Computed values

Hf2TaAl in P4/mmm by r²SCAN -> Ta quadrupolar coupling magnitude 1065 MHz, highest zero-field quadrupole resonance frequency of the Ta nuclei 228 MHz, electric field gradient V<sub>zz</sub> at Al -0.27 ×10²¹ V/m², Al quadrupolar asymmetry parameter η<sub>Q</sub> 0.00, Al quadrupolar coupling magnitude 0.957 MHz, highest zero-field quadrupole resonance frequency of the Al nuclei 0.287 MHz
ordered K<sub>0.75</sub>Li<sub>0.25</sub>Si in Pnma by r²SCAN -> √⟨u²⟩ per Cartesian component for K at 0 K 0.072 Å, √⟨u²⟩ per Cartesian component for Li at 0 K 0.103 Å, √⟨u²⟩ per Cartesian component for Si at 0 K 0.063 Å